DFT results

Compound & Symmetry & Functional & Result \\
\hline
C7H6CuMo2N4O7 & P-1 & r²SCAN+rVV10 & magnetic moment 0.0 μB/atom \\
Cs$_{3}$CePu$_{2}$Te$_{6}$ & C2/m, monoclinic & HSE06 & calculated least direct gap 1.79 eV \\